Computed values

KAlSbH (space group R3m, #160) by DFT (PBEsol) → lowest optical phonon at the zone centre (negative if imaginary) 85.16 cm⁻¹, mean electronic relative permittivity 7.073, long-wavelength refractive index (mean over directions) 2.659, birefringence (extraordinary less ordinary index) -0.707
TaNb3Ni2(101) slab (space group Fmm2, #42), treated as non-magnetic by DFT (r2SCAN) → surface energy 2.7 J/m2
Y12Ni6Pb (space group Im-3) by DFT (r2SCAN) → largest atomic moment 0.09 μB, magnetisation 0.05 T, size of the spin polarisation at Fermi level 15 %
SnAsN3 (space group P21) by DFT (r2SCAN) → density 5.15 g/cm³, energy above competing phases 492 meV/atom, cohesive energy 3.65 eV/atom
strontium diazenide (space group I4/mmm, #139) by DFT (LDA) → shear modulus 41 GPa, Young's modulus 106 GPa
Ti2AgZn (space group P4/mmm, #123) by DFT (r2SCAN) → log moment slope with log volume 0.97, hydrostatic bulk modulus 115 GPa
Mg3WO6 (space group R-3, #148), Mg interstitial by DD-RSH-CAM (remark: further charges may be stable) → transition level above valence band (+2/+1) 4.36 eV, transition level below conduction band (+2/+1) 1.97 eV, transition level above valence band (+1/0) 4.83 eV, transition level below conduction band (+1/0) 1.50 eV
Zn2TeSe (space group I-42d) by r2SCAN+rVV10 and r2SCAN → electron Frohlich coupling 0.290, electron polaron binding 8.3 meV, electron polaron mass 0.12 m_e, hole Frohlich coupling 0.585, hole polaron binding 17 meV, mean longitudinal polar phonon 28 meV
Ti4TaMo (space group C2/m, #12) by DFT (r2SCAN) (remark: the magnetic order is undecided) → largest atomic moment 0.22 μB, magnetisation 0.00 T, size of the spin polarisation at Fermi level 0.00 %, lead of parallel spins over the best other order 0.0 meV per magnetic atom
RbLuMnTe3 (space group Cmcm) by r2SCAN + spin-orbit coupling → magnetic anisotropy constant 0.17 MJ/m³, magnetic anisotropy energy 0.21 meV per magnetic atom
MgNb4Ir5 (space group P4/mmm, #123) by DFT (r2SCAN) → interband ε2 (3 eV) 23, interband ε2 (5 eV) 13
Tl2SeBr4Cl2 (space group I4/mmm, #139) by r2SCAN+rVV10 → theoretical least direct gap with spin-orbit coupling 2.13 eV
Ba3CaNi (space group R-3m, #166) by HISS → density of states within about 0.4 eV of the Fermi level 0.698 states/eV per atom
Mg2Cu6As5 (space group I4/mmm, #139) by DFT (r2SCAN) → unscreened plasma energy of free electrons 4.98 eV, least unscreened plasma energy over polarisations 4.86 eV, lowest plasmon 16.38 eV, plasmonic quality −ε1/ε2 at 633 nm 0.78, sunlight absorbed by an opaque piece 41 %, daylight through a 10 nm film 46 %
Ba(OH)Br·4H2O (space group P-1) by r2SCAN+rVV10 → electron mass (at 20° from a) 0.44 m_e, electron mass (at 7° from [101]) 0.46 m_e, electron mass (at 2° from the normal to the ac plane) 0.60 m_e
Ba2SrCaSe4 (space group Cmmm, #65) by DFT (PBEsol) → highest zone-centre vibration of the computed cell 171.7 cm⁻¹, energy of mixing from Ba3CaSe4 and Sr3CaSe4 in the Cmmm structure 33.91 meV/atom, hole mass (harmonic mean over directions) 0.418 m_e, shear modulus (Hill average) 25.76 GPa, Young's modulus (Hill average) 64.57 GPa, Poisson's ratio (Hill average) 0.253
CuAuGa2S4 (space group I-4, #82) by DFT (r2SCAN) → strongest infrared line 313 cm-1, strongest infrared line's intensity 785 km/mol, total infrared intensity 2244 km/mol, highest polar longitudinal frequency 389 cm-1
K3DyHo2O6 (space group C2/m) by DFT (r2SCAN) → electron effective mass 0.67 m_e
Sr6MnN5 (space group P63/mcm, #193) by r2SCAN and HSE06 → electronic permittivity 5.71, ionic permittivity 9.11, refractive index 2.39, birefringence 0.258, reflectance below the gap 0.168, electronic polarisability 36.1 Å³ per formula unit
dihafnium nitride (space group Pnnm, #58) by DFT (r2SCAN) → field gradient Vzz (Hf) 19.2 ×10²¹ V/m², field gradient's asymmetry (Hf) 0.31, quadrupole coupling size (Hf) 1567 MHz, highest NQR line (Hf) 333 MHz, field gradient Vzz (N) 0.35 ×10²¹ V/m², field gradient's asymmetry (N) 0.18
Hf4C3S (space group R-3m, #166) by DFT (r2SCAN) → volume 14 Å³/atom
Bi2Ge3Se6 (space group R3m, #160) by vdW-DF-cx → density 6.73 g/cm³, energy above competing phases 45 meV/atom, states at Fermi level 0.20 per eV per atom
NbSe2Br2 (space group C2/m, #12) by r2SCAN+rVV10 → mean Bader basin volume (Nb) 13.2 Å³, mean Bader basin volume (Se) 27.0 Å³, mean Bader basin volume (Br) 30.8 Å³
Ag2InSnSb2 (space group R3m, #160), -2.25% uniaxial strain parallel to [0001] by PET-OMat-S (machine-learned potential) (remark: without LO-TO splitting) → highest zone-center phonon 125 cm-1